Computed values

According to revTPSS, Sr3ZnGe3Si2 (P-62m, #189) has a volume of the conventional unit cell of 206.6 Å³, a number of atoms in the cell of 9 and a volume per atom of 22.95 Å³.

According to MEAM (force field), L10 FePd (P4/mmm) has a volume of the conventional unit cell of 27.30 Å³ and a number of atoms in the cell of 2.

At the SG4 level, Mg3HgSSe3 (Amm2, #38) shows a volume of the conventional unit cell of 412.5 Å³ and a number of formula units Z of 2.

According to HSE06, Rb2LiLuF6 (rubidium lithium lutetium fluoride) (R-3m, #166) has a volume of the conventional unit cell (hexagonal axes) of 998.4 Å³, a number of atoms in the cell of 60 and a volume per atom of 16.64 Å³.

According to r2SCAN, CsLaO2 (cesium lanthanum oxide) (P6_3/mmc, #194) has a volume of the conventional unit cell (8 atoms) of 169.2 Å³.

At the MACE-MPA-0 (machine-learned potential) level, TiIr2 (Pnma) shows a volume of the conventional unit cell (Z = 4) of 176.4 Å³ and a volume per atom of 14.70 Å³.

According to r2SCAN, pyrite-type PdSb2 has a volume of the conventional unit cell (12 atoms) of 277.8 Å³.

According to PBEsol, intermetallic MgYHgTl (Imm2, #44) has a volume of the conventional unit cell of 186.1 Å³, a number of formula units Z of 2 and a volume per atom of 23.26 Å³.

According to r2SCAN, intermetallic Nb10ZnAl4 (P2/m, #10) has a volume of the conventional unit cell (Z = 2) of 509.1 Å³ and a volume per atom of 16.97 Å³.

According to PBEsol, Sr3PbSn2O9 (strontium lead tin oxide) (P-3m1, #164) has a volume of the conventional unit cell of 209.5 Å³, a number of atoms in the cell of 15 and a volume per atom of 13.97 Å³.

According to MACE-MPA-0 (machine-learned potential), CsZnBiF6 (cesium zinc bismuth fluoride) (P312, #149) has a volume of the conventional unit cell (Z = 1) of 201.9 Å³.

At the MS0 level, CTi2 (P-3m1, #164) shows a volume of the conventional unit cell (3 atoms) of 39.77 Å³.

According to r²SCAN+rVV10, Bi2Ge2Se5 (P-3m1, #164) has a volume of the conventional unit cell (Z = 1) of 233.0 Å³.

At the PET-OMat-S (machine-learned potential) level, Y4AsTe3 (I4/mmm, #139) shows a volume of the conventional unit cell of 453.8 Å³ and a number of atoms in the cell of 16.

At the r2SCAN level, In4Al3P7 (R3m) shows a volume of the conventional unit cell (hexagonal axes) of 984.1 Å³ and a number of atoms in the cell of 42.

At the PET-OMAD-S (machine-learned potential) level, Pd6PbSb (palladium lead antimonide) (P4/mmm, #123) shows a volume of the conventional unit cell (Z = 1) of 129.2 Å³ and a volume per atom of 16.16 Å³.